Cu(IO3)2·2H2O (space group P2_1/c); r²SCAN+rVV10; size of the spin moment per copper atom with spin-orbit interaction included 0.72 Bohr magnetons
Cs3OsF7 (space group P4/mbm); r²SCAN; size of the spin moment per osmium atom with spin-orbit interaction included 0.94 Bohr magnetons; net spin moment with SOC 1.86 μB per formula unit
CaLaSn (space group P4/nmm); r²SCAN; size of the spin moment per lanthanum atom with spin-orbit interaction included 0.26 Bohr magnetons; net spin moment with SOC 1.02 μB per formula unit
HfCrP (space group P-62m); r²SCAN; size of the spin moment per chromium atom with spin-orbit interaction included 2.21 Bohr magnetons; net spin moment with SOC 2.14 μB per formula unit
Pb2MnNpO6 (space group P2_1/c); r²SCAN+U; size of the spin moment per manganese atom with spin-orbit interaction included 4.11 Bohr magnetons; size of the spin moment per neptunium atom with spin-orbit interaction included 1.26 Bohr magnetons; net spin moment with SOC 5.93 μB per formula unit
Hf2VNi (space group P4/mmm); r²SCAN; size of the spin moment per vanadium atom with spin-orbit interaction included 2.17 Bohr magnetons
WFe2Zn (space group Fm-3m); r²SCAN; size of the spin moment per iron atom with spin-orbit interaction included 2.40 Bohr magnetons
Ba3Rh2IrO9 (space group R-3m); r²SCAN; size of the spin moment per rhodium atom with spin-orbit interaction included 0.15 Bohr magnetons; net spin moment with SOC 1.00 μB per formula unit
Fr2PuBr6 (space group Fm-3m); r²SCAN+U; size of the spin moment per plutonium atom with spin-orbit interaction included 3.83 Bohr magnetons
Ac2MnScO6 (space group P4/mmm); r²SCAN+U; size of the spin moment per manganese atom with spin-orbit interaction included 3.39 Bohr magnetons; net spin moment with SOC 4.00 μB per formula unit
TlFe2I8 (space group C2/m); r²SCAN+U+rVV10; size of the spin moment per thallium atom with spin-orbit interaction included 0.14 Bohr magnetons; size of the spin moment per iron atom with spin-orbit interaction included 3.76 Bohr magnetons
Ni2In-type MnPtGa; r²SCAN; size of the spin moment per manganese atom with spin-orbit interaction included 4.05 Bohr magnetons; net spin moment with SOC 4.11 μB per formula unit
FrRb(O2)2 (space group C2/m); r²SCAN; size of the spin moment per oxygen atom with spin-orbit interaction included 0.32 Bohr magnetons; net spin moment with SOC 2.00 μB per formula unit
MnPd6Au5 (space group Cmmm); r²SCAN; size of the spin moment per manganese atom with spin-orbit interaction included 4.25 Bohr magnetons
C12H36Cl2P4W (space group I-42m); r²SCAN+rVV10; size of the spin moment per tungsten atom with spin-orbit interaction included 1.02 Bohr magnetons; net spin moment with SOC 1.98 μB per formula unit
FrYbS2 (space group R-3m); r²SCAN+rVV10; size of the spin moment per ytterbium atom with spin-orbit interaction included 0.67 Bohr magnetons
YAgPuS4 (space group Imma); r²SCAN+rVV10; size of the spin moment per plutonium atom with spin-orbit interaction included 3.80 Bohr magnetons
EuY2UN4 (space group P21/m); r²SCAN; size of the spin moment per europium atom with spin-orbit interaction included 6.39 Bohr magnetons; net spin moment with SOC 8.14 μB per formula unit
LaNi4Au (space group P-6m2); r²SCAN; size of the spin moment per nickel atom with spin-orbit interaction included 0.40 Bohr magnetons; net spin moment with SOC 1.23 μB per formula unit
CaFe2Sb2(PO4)6 (space group R-3); r²SCAN+U; size of the spin moment per iron atom with spin-orbit interaction included 4.05 Bohr magnetons
Bi2MgVO6 (space group P2_1/c); r²SCAN+U; size of the spin moment per vanadium atom with spin-orbit interaction included 0.81 Bohr magnetons; net spin moment with SOC 0.99 μB per formula unit
Rb3TlPu2Se6 (space group C2/m); r²SCAN+rVV10; size of the spin moment per plutonium atom with spin-orbit interaction included 4.05 Bohr magnetons; net spin moment with SOC 7.77 μB per formula unit
Ca4AmN5 (space group I4/m); r²SCAN; size of the spin moment per americium atom with spin-orbit interaction included 2.77 Bohr magnetons; size of the spin moment per nitrogen atom with spin-orbit interaction included 0.23 Bohr magnetons; net spin moment with SOC 1.93 μB per formula unit
NiAlAtO6 (space group P4_2nm); r²SCAN+U; size of the spin moment per nickel atom with spin-orbit interaction included 1.66 Bohr magnetons